At the PBEsol with the coupling to phonons level, AuBaSi in #198 shows a Sommerfeld coefficient of 3.24 mJ/(mol K²).
At the r2SCAN level, RuZrLiH$_6$ in #216 shows a volume of 7.9 Å³/atom.
At the HSE06 level, Na2As2SeS3 in P1 shows a calculated electronic band gap of 1.88 eV.
At the r2SCAN level, the WC-type zirconium monosulfide (10$\bar{1}$1) surface shows a surface formation energy of 1.64 J m-2.
According to r2SCAN+D3(BJ)+SOC, the (001) surface of rock-salt LuS in Fm-3m (13.3 Å film) (remark: doubtful: it includes the strain energy of another functional's geometry) has a surface formation energy of 0.85 J m-2.
According to LDA, NbSiC$_2$ in #115 has a N(E) within ~0.2 eV of E$_F$ of 0.662 states/eV per atom and an average electron speed at the Fermi level of 3.353 10⁵ m/s.
According to B3LYP, AlTiI$_6$ in #146 (cell parameters taken from TiCrI$_6$) has a calculated electronic band gap of 0.79 eV.
At the r2SCAN level, H6 Ni2 Th1 in P6/mmm shows a theoretical density of 8.23 g/cm³, an E$_{hull}$ (compound itself excluded from the hull) of -71 meV atom⁻¹, an atomization energy per atom of 3.65 eV per atom and a D(E$_F$) of 0.26 per eV per atom.
At the PBE level, Ni$_2$FeCr in #47 ((001) biaxial strain, ε$_∥$ = +1.6%, ε$_⊥$ = 0) shows a mean nearest-neighbour distance of 2.479 Å, a shortest Ni nearest-neighbour distance of 2.475 Å and a longest Ni bond length in the first coordination shell of 2.568 Å.
At the r2SCAN+rVV10 level, BiTeI in Pnma shows a min ω$_{opt}$(Γ) of 19 cm^-1, a highest Γ-point phonon frequency including LO–TO splitting of 153 cm^-1 and a mean polar phonon frequency of 49 cm^-1.
Experimentally, unstrained GaAs (cubic, F-43m) has a band gap of 1.42 eV (direct). According to GW (G₀W₀@PBEsol), gallium(III) arsenide (-1.5% uniaxial deformation along [001]) has a calculated electronic band gap of 1.16 eV.
At the r2SCAN+rVV10, from the Fermi surface level, Sn$_3$Sr$_2$Na in #63 shows a mean intraband plasma frequency of 2.20 eV.